At the r²SCAN level, AlAu2Ca in P63/mmc, No. 194 shows a unit cell volume of 166.7 Å³ and a number of atoms in the cell of 8.